Computed values

According to r²SCAN+U, V8DyO12 (C2/c, No. 15) has a unit cell volume of 950.9 Å³ and a number of formula units Z of 4.
According to SevenNet-0 (machine-learned potential), LaGeAlTiO6 (F-43m, No. 216) has a conventional cell volume of 451.0 Å³ and a number of formula units Z of 4.
According to LDA, rutile HfO2 has a cell volume V (Z = 2) of 72.38 Å³.
At the r2SCAN level, Co8V5 (R-3m, No. 166) (remark: doubtful) shows a unit cell volume (hexagonal axes, 39 atoms) of 464.4 Å³.
According to r2SCAN, Mg2ZnP2 (Ibam) has a volume of the unit cell of 360.0 Å³ and a number of atoms in the cell of 20.
According to HSE06, hawleyite (CdS) has a unit cell volume (Z = 4) of 203.9 Å³.
At the PET-OMAD-S (machine-learned potential) level, BaK (Pm-3m, No. 221) shows a unit cell volume of 131.7 Å³ and a number of formula units Z of 1.
At the PBEsol level, Ba2NiCu (Amm2) shows a unit-cell volume (8 atoms) of 230.4 Å³.
At the r2SCAN level, V2LiO4 (P2/m, No. 10) shows a conventional cell volume of 63.28 Å³ and a number of atoms in the cell of 7.
At the r2SCAN level, AuYO3 (Pbcm, No. 57) shows a unit cell volume (Z = 4) of 267.4 Å³.
According to N12-SX, Be4Te3O (P-43m, No. 215) has a unit-cell volume of 139.6 Å³ and a number of formula units Z of 1.
At the GFN1-xTB (tight binding) level, In3P2 (R-3m, No. 166) shows a volume of the conventional unit cell (hexagonal axes, Z = 3) of 329.1 Å³.
According to r2SCAN, Sr8O9 (R-3m, No. 166) has a cell volume (hexagonal axes) of 869.6 Å³ and a number of atoms in the cell of 51.
According to r²SCAN+D3(BJ)-ATM, Mo2Sn2S5Se3 (Cm, No. 8) has a volume of the unit cell of 534.9 Å³ and a number of atoms in the cell of 24.
According to r²SCAN+rVV10, Ge2S5 (P-1, No. 2) has a cell volume V (28 atoms) of 697.8 Å³.
According to PBE, ordered Zr0.5Ti0.5Si2 (Pmmn, No. 59) has a unit cell volume of 187.5 Å³, a number of atoms in the cell of 12 and a volume per atom of 15.63 Å³.
According to PBEsol, AlBiO3 (P4mm, No. 99) has a volume of the conventional unit cell of 58.48 Å³ and a number of formula units Z of 1.
According to r²SCAN+D3(BJ), ScSb3Se4Te2 (Pm, No. 6) has a unit cell volume of 281.7 Å³ and a number of atoms in the cell of 10.
At the PET-OMAD-S (machine-learned potential) level, B2 GaCo (Pm-3m, No. 221) shows a unit cell volume (Z = 1) of 22.91 Å³.
According to revTPSS, Tl2Cs2Br3Cl3 (Fmm2, No. 42) has a unit-cell volume of 1525 Å³ and a number of atoms in the cell of 40.
At the r²SCAN+rVV10 level, dhcp La shows a unit cell volume of 146.6 Å³ and a number of atoms in the cell of 4.
According to r²SCAN+rVV10, CaSi2P2F2 (P3m1, No. 156) has a unit cell volume of 125.0 Å³ and a number of atoms in the cell of 7.
At the PBEsol level, ZnHg4SeTe4 (R3m, No. 160) shows a unit cell volume (hexagonal axes) of 963.7 Å³, a number of atoms in the cell of 30 and a volume per atom of 32.12 Å³.
At the r2SCAN level, Co6Mn2C (Fm-3m, No. 225) shows a cell volume V of 383.0 Å³ and a number of atoms in the cell of 36.
At the SevenNet-l3i5+D3(BJ) (machine-learned potential) level, Al2TeSe (R3m, No. 160) shows a unit cell volume (hexagonal axes) of 342.5 Å³ and a number of formula units Z of 3.
According to r²SCAN+SOC, ScVB4 (P6/mmm) has a unit cell volume (6 atoms) of 52.61 Å³.
According to r2SCAN, In2ZnSiO6 (P-6m2, No. 187) has a volume of the conventional unit cell (10 atoms) of 115.5 Å³ and a volume per atom of 11.55 Å³.
According to PBEsol, NbWSi (Pmmn, No. 59) has a cell volume of 93.07 Å³ and a number of formula units Z of 2.
According to r2SCAN, SmGaTe2 (P21/m) has a volume of the conventional unit cell (8 atoms) of 224.1 Å³.
At the PBEsol level, ordered CdS0.5Se0.5 (I212121, No. 24) shows a unit cell volume of 846.5 Å³ and a number of atoms in the cell of 32.
According to r2SCAN, SnPd4As (Pnma, No. 62) has a unit-cell volume of 390.0 Å³, a number of formula units Z of 4 and a volume per atom of 16.25 Å³.
According to r²SCAN+rVV10, C24H24N10O2Pd (P-1, No. 2) has a conventional cell volume of 568.5 Å³, a number of atoms in the cell of 61 and a volume per atom of 9.320 Å³.